First-principles data

When holes trapped by the film itself in a-La2Hf2O7 (site-averaged) is calculated with DFT-HSE06 (remark: this method missed its lab check; a learned potential made the glass), the vertical level position in the gap measured from EV, charge change +1 to 0 is 2.45 eV and the +1 → 0 charge transition level below the conduction band bottom, atoms fixed in the relaxed structure of charge state +1 is 2.88 eV.
When Mn on Ge's site in amorphous GeO2 (mean over sites) is calculated with DFT-HSE06 (remark: this method missed its lab check; a learned potential made the glass), the vertical level position in the gap measured from EV, charge change -1 to 0 is 1.36 eV, the -1 → 0 charge transition level below the conduction band bottom, atoms fixed in the relaxed structure of charge state -1 is 3.87 eV, the vertical level position in the gap measured from EV, charge change -2 to -1 is 3.01 eV and the -2 → -1 charge transition level below the conduction band bottom, atoms fixed in the relaxed structure of charge state -2 is 2.21 eV.
We ran DFT-HSE06 on Mg_Al in a-Al2HfO5 (site-averaged) (remark: this method missed its lab check; a learned potential made the glass) and found that its vertical level position in the gap measured from EV, charge change 0 to -1 is 2.68 eV and its 0 → -1 charge transition level below the conduction band bottom, atoms fixed in the relaxed structure of charge state 0 is 3.11 eV.
When Ge_Al in a-Zr2Al2O7 (site-averaged) is calculated with DFT-HSE06 (remark: this method missed its lab check; a learned potential made the glass), the vertical level position in the gap measured from EV, charge change 0 to +1 is 2.29 eV, the 0 → +1 charge transition level below the conduction band bottom, atoms fixed in the relaxed structure of charge state 0 is 2.99 eV, the vertical level position in the gap measured from EV, charge change 0 to -1 is 5.10 eV, the 0 → -1 charge transition level below the conduction band bottom, atoms fixed in the relaxed structure of charge state 0 is 0.24 eV, the vertical level position in the gap measured from EV, charge change -1 to 0 is 1.35 eV and the -1 → 0 charge transition level below the conduction band bottom, atoms fixed in the relaxed structure of charge state -1 is 3.92 eV.
We ran DFT-HSE06 on C_Zr in a-ZrO2 (site-averaged) (remark: this method missed its lab check; a learned potential made the glass; only 3 of 6 sites gave a value) and found that its vertical level position in the gap measured from EV, charge change -1 to 0 is 2.97 eV and its -1 → 0 charge transition level below the conduction band bottom, atoms fixed in the relaxed structure of charge state -1 is 2.26 eV.
We ran DFT-HSE06 on Ge_La in a-LaAlO3 (site-averaged) (remark: this method missed its lab check; a learned potential made the glass) and found that its vertical level position in the gap measured from EV, charge change 0 to +1 is 0.92 eV, its 0 → +1 charge transition level below the conduction band bottom, atoms fixed in the relaxed structure of charge state 0 is 4.34 eV, its vertical level position in the gap measured from EV, charge change 0 to -1 is 4.27 eV, its 0 → -1 charge transition level below the conduction band bottom, atoms fixed in the relaxed structure of charge state 0 is 1.00 eV, its vertical level position in the gap measured from EV, charge change -1 to 0 is 0.66 eV and its -1 → 0 charge transition level below the conduction band bottom, atoms fixed in the relaxed structure of charge state -1 is 4.60 eV.
We ran DFT-HSE06 on Co_i in a-HfO2 (site-averaged) (remark: this method missed its lab check; a learned potential made the glass; often inside a band) and found that its vertical level position in the gap measured from EV, charge change +2 to +3 is -0.04 eV and its +2 → +3 charge transition level below the conduction band bottom, atoms fixed in the relaxed structure of charge state +2 is 5.70 eV.
We ran DFT-HSE06 on Pb_Ti in a-TiO2 (site-averaged) (remark: this method missed its lab check; a learned potential made the glass; only 1 of 6 sites gave a value) and found that its vertical level position in the gap measured from EV, charge change 0 to +1 is 0.53 eV and its 0 → +1 charge transition level below the conduction band bottom, atoms fixed in the relaxed structure of charge state 0 is 3.71 eV.
When Cr on Si's site in amorphous SiO2 (mean over sites) is calculated with DFT-HSE06 (remark: this method missed its lab check; a learned potential made the glass; HSE06 spreads holes too much in silica), the vertical level position in the gap measured from EV, charge change 0 to -1 is 5.97 eV, the 0 → -1 charge transition level below the conduction band bottom, atoms fixed in the relaxed structure of charge state 0 is 1.52 eV, the vertical level position in the gap measured from EV, charge change -1 to 0 is 2.77 eV, the -1 → 0 charge transition level below the conduction band bottom, atoms fixed in the relaxed structure of charge state -1 is 4.72 eV, the vertical level position in the gap measured from EV, charge change -2 to -1 is 5.41 eV and the -2 → -1 charge transition level below the conduction band bottom, atoms fixed in the relaxed structure of charge state -2 is 2.09 eV.
When Re_Al in a-Al2O3 (site-averaged) is calculated with DFT-HSE06 (remark: this method missed its lab check; a learned potential made the glass; often inside a band), the vertical level position in the gap measured from EV, charge change +2 to +3 is -0.66 eV, the +2 → +3 charge transition level below the conduction band bottom, atoms fixed in the relaxed structure of charge state +2 is 6.12 eV, the vertical level position in the gap measured from EV, charge change 0 to -1 is 6.09 eV and the 0 → -1 charge transition level below the conduction band bottom, atoms fixed in the relaxed structure of charge state 0 is -0.59 eV.
We ran DFT-HSE06 on Na_i in a-La2Si2O7 (site-averaged) (remark: this method missed its lab check; a learned potential made the glass; only 1 of 6 sites gave a value) and found that its vertical level position in the gap measured from EV, charge change 0 to +1 is 4.23 eV and its 0 → +1 charge transition level below the conduction band bottom, atoms fixed in the relaxed structure of charge state 0 is 1.66 eV.
We ran DFT-HSE06 on Os on Hf's site in amorphous Hf2Si2O5N2 (mean over sites) (remark: this method missed its lab check in oxides; a learned potential made the glass; often inside a band) and found that its vertical level position in the gap measured from EV, charge change +1 to +2 is -0.01 eV and its +1 → +2 charge transition level below the conduction band bottom, atoms fixed in the relaxed structure of charge state +1 is 4.40 eV.